First-principles data

According to r2SCAN, the (001) surface of Sr-Pt-Ga compound Sr₂PtGa (Amm2, orthorhombic) has a surface energy of 0.4 J/m2.
At the r2SCAN+D4+SOC level, the (100) surface of BaCuSF (P4/nmm) (8.1 Å film) (remark: doubtful: it includes the strain energy of another functional's geometry) shows a surface energy of 0.6 J/m2.
According to r2SCAN, the (110) surface of Pt-Be-Al compound PtBe₄Al (F-43m, cubic) has a surface energy of 1.6 J/m2.
According to r2SCAN, the (021) surface of LiSr4SiS4 (Pban) has a surface energy of 0.5 J/m2.
According to r2SCAN+rVV10, the (011) surface of HfZr2O (Pnna) has a surface energy of 2.2 J/m2.
According to r2SCAN, the (211) surface of Ti-Be-Ga compound Ti₂Be₂Ga (P4/mbm, tetragonal) has a surface energy of 2.4 J/m2.
At the r2SCAN+rVV10 level, the (010) surface of OsSiTe (Pmn21) shows a surface energy of 1.2 J/m2.
At the LDA level, the (001) surface of barite (BaO₄S) (3.6 Å slab) (remark: doubtful: it includes the strain energy of another functional's geometry) shows a surface energy of 0.6 J/m2.
At the r2SCAN level, the (10-10) surface of potassium barium niobium oxide K₅BaNb₆O₁₈ (P-3m1, trigonal) shows a surface energy of 0.9 J/m2.
At the r2SCAN level, the (100) surface of cobalt aluminum silicide Co₄Al₃Si (P4/mmm, tetragonal) (top layer half a plane of Co, then Al₃Si) shows a surface energy of 2.9 J/m2.
According to PBEsol, the (110) surface of Y-Pd-Cu compound Y₃PdCu₂ (P4/mmm, tetragonal) (9.7 Å slab) has a surface energy of 1.2 J/m2.
At the r2SCAN level, the (111) surface of manganese cobalt aluminum boride Mn₂CoAl₂B₂ (Cmmm, orthorhombic) shows a surface energy of 2.1 J/m2.
According to r2SCAN, the (221) surface of Cu3Au-type TiZn₃ has a surface energy of 1.6 J/m2.
At the PBEsol level, the (100) surface of MnCoGa (I4mm) (4.4 Å film) shows a surface energy of 2.2 J/m2.
At the r2SCAN level, the (001) surface of Co2Si-type GeSr₂ (top layer Sr, then Ge) shows a surface energy of 0.6 J/m2.
At the r2SCAN+U level, the (20-1) surface of Ca2W3O8 (Cm) (remark: perhaps lowered by a distortion) shows a surface energy of 1.2 J/m2.
At the r2SCAN level, the (310) surface of barium strontium oxide Ba₃SrO₄ (Pm-3m, cubic) shows a surface energy of 0.6 J/m2.
According to r2SCAN, the (111) surface of yttrium nickel oxide Y₂Ni₂O₇ (Fd-3m, cubic) (spin-restricted) (remark: may be polar) has a surface energy of 1.4 J/m2.
According to r2SCAN+rVV10, the (010) surface of CoFeSbSiTa₂ (Pmn2₁, orthorhombic) (spin-restricted) has a surface energy of 2.4 J/m2.
According to r2SCAN, the (110) surface of AuCu3-type In₃Y has a surface energy of 0.8 J/m2.
According to r2SCAN, the (0001) surface of 312 MAX phase C₂SnTi₃ has a surface energy of 1.8 J/m2.
At the LDA level, the (001) surface of scandium platinum germanide ScPtGe (Pnma, orthorhombic) (14.8 Å slab) (remark: doubtful: it includes the strain energy of another functional's geometry) shows a surface energy of 1.9 J/m2.
At the r2SCAN level, the (100) surface of α-AgF₂ (Pbca, orthorhombic) (top layer half a plane of Ag, then F) shows a surface energy of 0.6 J/m2.
According to r2SCAN, the (061) surface of AlB₂Fe₂ MAB phase has a surface energy of 2.4 J/m2.